YSiB [P-6m2] was studied in r²SCAN, where its unit-cell volume equals 45.24 Å³, its number of formula units Z equals 1 and its volume per atom equals 15.08 Å³. Within HSE03, Hf2SnSb3 [P-4m2] is found to have a volume of the conventional unit cell (6 atoms) of 142.2 Å³ and a volume per atom of 23.70 Å³. Sc2Pt2BiSb [P-4m2] was studied in PET-OMAD-S (machine-learned potential), where its unit cell volume (Z = 1) equals 129.5 Å³ and its volume per atom equals 21.59 Å³. Within r²SCAN, Ti2In2N [P-3m1] is found to have a cell volume V (Z = 1) of 81.00 Å³. Within r²SCAN, NiZr4S8 [F-43m] is found to have a unit cell volume (Z = 4) of 1109 Å³. Cu2SiS3 [Imm2] was studied in HSE, where its cell volume V equals 213.7 Å³, its number of atoms in the cell equals 12 and its volume per atom equals 17.81 Å³. neptunium [Im-3m] was studied in CHGNet 0.3.0 (machine-learned potential), where its unit cell volume (2 atoms) equals 35.56 Å³. MgSnTe2 [R-3m] was studied in PET-OMAD-S (machine-learned potential), where its volume of the conventional unit cell (hexagonal axes) equals 681.6 Å³, its number of atoms in the cell equals 24 and its volume per atom equals 28.40 Å³. Within rev-vdW-DF2, ordered MoSe0.25Te1.75 [Cm] is found to have a unit cell volume of 620.1 Å³, a number of atoms in the cell of 24 and a volume per atom of 25.84 Å³. FeCo3 [P-6m2] was studied in MACE-MPA-0 (machine-learned potential), where its unit-cell volume equals 45.02 Å³ and its number of formula units Z equals 1. Within GGA-PBE, silver(I) tellurite [C2/m] is found to have a volume of the conventional unit cell (Z = 4) of 489.9 Å³ and a volume per atom of 20.41 Å³. Within r²SCAN, LiCuMn3Se4 [Pccm] is found to have a conventional cell volume (Z = 2) of 408.6 Å³. Cd2Zn2TeS3 [Cm] was studied in GGA-PBEsol, where its conventional cell volume (16 atoms) equals 381.7 Å³. TlCaP3O9 [P-6c2] was studied in r²SCAN, where its unit-cell volume equals 433.4 Å³ and its number of formula units Z equals 2. Within GGA-PBEsol, ordered Ga0.5Al0.5P [Pmn21] is found to have a unit cell volume of 162.3 Å³ and a number of atoms in the cell of 8. Within GGA-PBEsol, HfSn2O6 [Pnnm] is found to have a volume of the conventional unit cell of 221.4 Å³ and a number of atoms in the cell of 18. Within r²SCAN, ZrVNi2Ge4 [P4mm] is found to have a unit cell volume of 119.5 Å³ and a number of formula units Z of 1. calcium molybdenum oxide [P4/nbm] was studied in r²SCAN, where its unit cell volume (12 atoms) equals 154.3 Å³. Within PET-MAD-S 1.6 (machine-learned potential), anti-CdI2-type dititanium monoxide is found to have a cell volume V of 36.45 Å³ and a number of formula units Z of 1. CaPd2Ag4 [I4/mmm] was studied in r²SCAN, where its unit cell volume equals 258.9 Å³, its number of atoms in the cell equals 14 and its volume per atom equals 18.49 Å³. cubic boron antimonide was studied in GGA-PBEsol, where its unit cell volume (8 atoms) equals 143.4 Å³ and its volume per atom equals 17.92 Å³. Within r2SCAN+U, Li2ZnUO4 [Cm] is found to have a unit-cell volume (16 atoms) of 180.5 Å³. Within PET-OMat-S+D3(BJ) (machine-learned potential), CsCuTe [P63/mmc] is found to have a conventional cell volume (Z = 2) of 195.1 Å³. Ag2InGaBr4I4 [P1] was studied in r²SCAN, where its unit-cell volume equals 464.4 Å³, its number of formula units Z equals 1 and its volume per atom equals 38.70 Å³.